formula  space group  functional  result
Nb2O2F3  C2/c  DFT-r2SCAN  phonon free energy at 50 K 60 meV per atom; phonon free energy at 100 K 59 meV per atom; phonon free energy at 200 K 50 meV per atom; phonon free energy at 298 K 33 meV per atom; phonon free energy at 600 K -57 meV per atom; phonon free energy at 1000 K -231 meV per atom
ZnMn2O4  I41/amd, #141  r2SCAN+U  phonon free energy at 50 K 68 meV per atom; phonon free energy at 100 K 66 meV per atom; phonon free energy at 200 K 59 meV per atom; phonon free energy at 298 K 44 meV per atom; phonon free energy at 600 K -37 meV per atom; phonon free energy at 1000 K -201 meV per atom
VSe3  P21/m, #11  r2SCAN+rVV10  phonon free energy at 50 K 31 meV per atom; phonon free energy at 100 K 26 meV per atom; phonon free energy at 200 K 6 meV per atom; phonon free energy at 298 K -25 meV per atom; phonon free energy at 600 K -162 meV per atom; phonon free energy at 1000 K -404 meV per atom
K2C3O3N3H  Cmcm, #63  DFT-r2SCAN  phonon free energy at 50 K 132 meV per atom; phonon free energy at 100 K 130 meV per atom; phonon free energy at 200 K 120 meV per atom; phonon free energy at 298 K 105 meV per atom; phonon free energy at 600 K 31 meV per atom; phonon free energy at 1000 K -112 meV per atom
AgAl3As2Te2  P-4m2, #115  r2SCAN+rVV10  phonon free energy at 50 K 34 meV per atom; phonon free energy at 100 K 29 meV per atom; phonon free energy at 298 K -23 meV per atom; phonon free energy at 600 K -160 meV per atom; phonon free energy at 1000 K -400 meV per atom
AgCuCdSiS4  I-4, #82  DFT-r2SCAN  phonon free energy at 50 K 39 meV per atom; phonon free energy at 100 K 35 meV per atom; phonon free energy at 200 K 15 meV per atom; phonon free energy at 298 K -13 meV per atom; phonon free energy at 600 K -143 meV per atom; phonon free energy at 1000 K -373 meV per atom
BaRu2O6  P-31m, #162  DFT-r2SCAN  phonon free energy at 50 K 65 meV per atom; phonon free energy at 100 K 63 meV per atom; phonon free energy at 200 K 52 meV per atom; phonon free energy at 298 K 34 meV per atom; phonon free energy at 600 K -57 meV per atom; phonon free energy at 1000 K -233 meV per atom
Sr5Au2O8  I4/mmm, #139  DFT-r2SCAN  phonon free energy at 50 K 50 meV per atom; phonon free energy at 100 K 47 meV per atom; phonon free energy at 200 K 33 meV per atom; phonon free energy at 298 K 11 meV per atom; phonon free energy at 600 K -98 meV per atom; phonon free energy at 1000 K -299 meV per atom
SrCa2O3  P-3m1  DFT-r2SCAN  phonon free energy at 50 K 50 meV per atom; phonon free energy at 100 K 48 meV per atom; phonon free energy at 200 K 38 meV per atom; phonon free energy at 298 K 19 meV per atom; phonon free energy at 600 K -79 meV per atom; phonon free energy at 1000 K -266 meV per atom
GaSiPS  P3m1, #156  r2SCAN+rVV10  phonon free energy at 50 K 50 meV per atom; phonon free energy at 100 K 48 meV per atom; phonon free energy at 200 K 36 meV per atom; phonon free energy at 298 K 15 meV per atom; phonon free energy at 600 K -88 meV per atom; phonon free energy at 1000 K -283 meV per atom
Ra3TiS5  I4/mcm, #140  r2SCAN+rVV10  phonon free energy at 50 K 29 meV per atom; phonon free energy at 100 K 23 meV per atom; phonon free energy at 200 K -1 meV per atom; phonon free energy at 298 K -36 meV per atom; phonon free energy at 600 K -186 meV per atom; phonon free energy at 1000 K -443 meV per atom
Na4SnSe4  P-421c  r2SCAN+rVV10  phonon free energy at 50 K 24 meV per atom; phonon free energy at 100 K 19 meV per atom; phonon free energy at 200 K -5 meV per atom; phonon free energy at 298 K -40 meV per atom; phonon free energy at 600 K -191 meV per atom; phonon free energy at 1000 K -451 meV per atom
MgIn2SnO6  R3  DFT-r2SCAN  phonon free energy at 50 K 66 meV per atom; phonon free energy at 100 K 64 meV per atom; phonon free energy at 200 K 56 meV per atom; phonon free energy at 298 K 41 meV per atom; phonon free energy at 600 K -43 meV per atom; phonon free energy at 1000 K -210 meV per atom
β1-Cu3Al  Fm-3m  DFT-r2SCAN  phonon free energy at 50 K 34 meV per atom; phonon free energy at 100 K 30 meV per atom; phonon free energy at 200 K 12 meV per atom; phonon free energy at 298 K -17 meV per atom; phonon free energy at 600 K -146 meV per atom; phonon free energy at 1000 K -378 meV per atom